Simulation summary

* MoCr2SiO6 in P1: r²SCAN+U E above hull 175 meV/atom, ρ 5.39 g/cm³
* Zn2CdSe3 in Cc: r²SCAN+rVV10 E above hull 7 meV/atom, E_coh per atom 2.92 eV per atom, ρ 5.48 g/cm³
* C17H14O6 in P-1: r²SCAN+rVV10 E above hull 246 meV/atom, E_coh per atom 5.18 eV per atom, ρ 1.57 g/cm³
* CsAl(SeO4)2 in C2/m: r²SCAN E above hull 0.0 meV/atom, E_coh per atom 4.18 eV per atom, ρ 3.87 g/cm³
* SnSr2BaSe4 in Imma: r²SCAN+rVV10 E above hull 69 meV/atom, E_coh per atom 4.41 eV per atom, ρ 4.98 g/cm³, heat of formation with spin-orbit effects included -1.854 eV per atom
* NdPr2LaN4 in P2/m: r²SCAN (remark: 4f levels left out) E above hull 6 meV/atom, ρ 7.24 g/cm³
* CuLu2Ge4O12 in P-1: r²SCAN+U E above hull 25 meV/atom, ρ 6.08 g/cm³
* C7H5N5 in P21/m: r²SCAN+rVV10 E above hull 272 meV/atom, E_coh per atom 5.17 eV per atom, ρ 1.55 g/cm³